First-principles data

We ran r2SCAN+U, quasi-harmonic to first order, at constant pressure, with the electrons' part, if any on BeF4Mn (I4_1/amd) and found that its r2SCAN+U isobaric heat capacity at 300 K is 117.0 J/(mol K). When spinel Cl4Li2Mn is calculated with r2SCAN+U, quasi-harmonic to first order, at constant pressure, the r2SCAN+U isobaric heat capacity at 300 K is 170.1 J/(mol K). When Mn7O8 (Fm-3m) is calculated with r2SCAN+U, quasi-harmonic to first order, at constant pressure, with the electrons' part, if any, the r2SCAN+U isobaric heat capacity at 300 K is 314 J/(mol K).